Formula; Space group; Theory; Remark; Total magnetic moment per formula unit [μB]
WReS4; P-6m2; GGA-PBE; another spin order may be lower; 0.53
GePN3; P2_1; r²SCAN+rVV10; -; 0.00